[r2SCAN] Au1 Ga2 La1 Pt1 in P4/nmm (remark: metallic, and in good metals electrons carry most of the heat): κ_el at room temperature from the Wiedemann–Franz relation = 18 W/(m·K), Pugh's ratio B/G = 4.03, longitudinal sound velocity v_L = 3.73 km s⁻¹, v_t = 1.61 km s⁻¹, average sound velocity = 1.82 km s⁻¹, Debye temperature T_D = 199 K, κ_ph,min = 0.52 W/(m·K)
[HSE06 + SOC] α-stannous pyrophosphate in P21/c, positive charge carriers (holes): S at carrier concentration 1e+18 cm⁻³ and T = 600 K = 729 μV/K, S at carrier concentration 1e+19 cm⁻³ and T = 600 K = 531 μV/K, S at carrier concentration 1e+20 cm⁻³ and T = 600 K = 334 μV/K, S at carrier concentration 1e+21 cm⁻³ and T = 600 K = 150 μV/K
[r2SCAN] MoNi3Cu4 in P-4m2: total magnetic moment per atom = 0.24 μB per atom
[r2SCAN+rVV10] In1 S3 Si1 in P-31m: density = 3.63 g/cm³, E_hull (compound itself excluded from the hull) = -1 meV/atom, cohesion energy = 4.07 eV atom⁻¹
[PBEsol] Ba1 Bi1 Rh1 in C2/m: density = 8.68 g/cm³, E_hull (compound itself excluded from the hull) = 36 meV/atom, N(E_F) = 0.45 per eV per atom
[r2SCAN] Fe1 Hf2 in I4/mcm: T_N = 107 K, magnetic transition temperature from mean-field theory (MFT) = 132 K, bandwidth of the spin-wave dispersion = 81 meV, maximum magnon propagation speed = 32 km s⁻¹, spin-wave velocity along the slowest direction = 25 km s⁻¹
[r2SCAN with HSE06 band edges] double perovskite Ba2InSbO6, N at the O position (N_{O}): number of unpaired spins in charge state +1 = 2, number of unpaired spins in charge state 0 = 1, number of unpaired spins in charge state -1 = 0.00
[r2SCAN+rVV10] Cr1 Li1 P2 S6 in C2/c: Curie–Weiss temperature = -4.0 K
[PET-OMat-S (machine-learned potential)] CuAl in Pm-3m (remark: doubtful: the cell is unstable against strain in DFT): C11 = 115.4 GPa, C12 = 123.4 GPa, C44 = 55.91 GPa
[r2SCAN] Bi2OS2 in Cmc21 (remark: signs depend on the cell's orientation): NLO coefficient d33 = 57.0 pm/V, NLO coefficient d32 = -18.9 pm/V, NLO coefficient d31 = -10.9 pm/V
[HSE06] Ge2 Ni1 Y6 in P-62m, (10-10)-plane biaxial strain: +2%: computed band-gap energy = 0.00 eV
[r2SCAN] Fe1 O6 Sr2 Ta1 in P21/c: total magnetic moment per atom = 0.00 μB per atom
[r2SCAN] Al2 Au1 Mo1 in P4/mmm: Mo 4d electron count per atom (filled states) = 5.8, occupied Mo 4d band center relative to the Fermi level = -2.13 eV, Au 5d electron count per atom (filled states) = 9.5, occupied Au 5d band center relative to the Fermi level = -6.04 eV, Al 3p electron count per atom (filled states) = 2.2, occupied Al 3p band center relative to the Fermi level = -4.34 eV
[r2SCAN] Ba2 O6 Te1 Zn1 in R-3m: V/N = 14.1 A^3/atom
[r2SCAN+rVV10] Cl7 Lu3 S1 in P3m1: effective mass of electrons in the (001) plane = 0.92 m0, effective electron mass in the c direction = 3.8 m0
[r2SCAN] F6 Hg3 Se2 Sn1 in C2/m: nearest-neighbour bond length d(Sn–F) = 1.98 Å, nearest-neighbour bond length d(Hg–Se) = 2.51 Å
[r2SCAN] Hf1 Nb1 Ni2 Si4 in P4mm: Hf local moment = 0.10 Bohr magnetons, Nb local moment = 0.08 Bohr magnetons, Ni local moment = 0.47 Bohr magnetons
[PBEsol] Co1 Eu1 Ge3 in I4mm: DOS within ~0.2 eV of E_F = 0.924 states/eV per atom, spin polarization near E_F = 63.21 %, maximum local spin moment = 6.649 Bohr magnetons
[r2SCAN+rVV10 shifted to the HSE06 gap] C14H8N2O4 in Pc: direct absorption edge (α = 1 μm⁻¹) = 3.24 eV, computed optical absorption onset relative to E_g = 0.28 eV, direct absorption edge (α = 10 μm⁻¹) = 3.95 eV, linear absorption coefficient (direct transitions, 589 nm) = 0.00 per μm, η_max of an ideal 0.5 μm thick solar cell (direct transitions only) = 2.2 %
[HSE06] MoCo in P4/mmm: V/N = 12.4 A^3/atom
[r2SCAN and HSE06] Sr2Fe2OS2F2 in I4/mmm: total (electronic + ionic) dielectric constant = 16.1
[HSE06 + SOC] Ag2 Sn1 Te3 in Cmc21, conduction-band electrons: maximum power factor divided by relaxation time at room temperature = 7.3 ×10¹⁰ W/(m K² s), maximum power factor divided by relaxation time at 600 K = 17 ×10¹⁰ W/(m K² s), maximum power factor divided by relaxation time at 900 K = 23 ×10¹⁰ W/(m K² s)
[r2SCAN] Ag3IrO4 in P4122: ⟨μ_spin(Ir)⟩ including induced moments = 1.75 Bohr magnetons
[r2SCAN] double perovskite Ca2AlNbO6: pressure coefficient of the band gap dE_g/dP = 15.3 meV/GPa, computed volumetric deformation potential of the energy gap = -2.89 eV, computed slope of the minimum direct gap vs. ln(V/V_0) = -2.87 eV, bulk modulus under hydrostatic loading = 189 GPa
[r2SCAN+D3(BJ)+SOC] Ag3 Au1 La4 Si4 in Imm2 (remark: doubtful: it includes the strain energy of another functional's geometry): alloy formation enthalpy from the P63/mmc parent compounds LaAuSi and LaAgSi = 3.541 meV/atom
[r2SCAN + SOC] Dy1 In1 Mg1 in P-62m (remark: The undoped crystal's own electrons and holes change the coefficient by 10 μV/K or more up to 10²⁰ per cm³ at 300 K, up to 10²¹ at 600 K and up to 10²¹ at 900 K, and the second set's often at heavier doping and lower temperature too. Those values, of which some even have their sign reversed, hang on the overlap, and on giving electrons and holes the same relaxation time. r2SCAN can close a real gap. In the DFT code and without spin-orbit coupling, HSE06 gives these bands no gap): conductivity-to-relaxation-time ratio (undoped, a direction, 300 K) = 40 ×10¹⁸ per Ω m s, conductivity-to-relaxation-time ratio (undoped, a direction, 600 K) = 41 ×10¹⁸ per Ω m s, conductivity-to-relaxation-time ratio (undoped, a direction, 900 K) = 44 ×10¹⁸ per Ω m s, c-axis electrical conductivity per relaxation time σ/τ of the undoped material at room temperature = 100 ×10¹⁸ per Ω m s, c-axis electrical conductivity per relaxation time σ/τ of the undoped material at 600 K = 100 ×10¹⁸ per Ω m s, c-axis electrical conductivity per relaxation time σ/τ of the undoped material at 900 K = 100 ×10¹⁸ per Ω m s
[BEEF-vdW, with its ensemble's spread] Au1 Hf2 in I4/mmm: E_form = -0.40 eV atom⁻¹
[PBEsol+SOC] Ag1 Ca1 Ga3 in I4mm, in the BaAgGa3 lattice: DOS within ~0.2 eV of E_F = 0.384 states/eV per atom
[r2SCAN + SOC] As1 S3 Sb1 in Pnma: ratio of electrical conductivity to relaxation time at 900 K without doping = 0.0014 ×10¹⁸ per Ω m s
[r2SCAN] AuPClF3 in Pnma: r2SCAN gap without SOC = 3.51 eV
[r2SCAN] Ag4 Sc1 Ti1 in P4/mmm, (110) surface plane, thickness t = 9.7 Å: total magnetic moment per atom = 0.24 μB per atom
[r2SCAN] Ba1 La1 Mg2 in Pmm2: magnitude of the La quadrupole coupling constant = 8.33 MHz, highest La NQR frequency = 1.73 MHz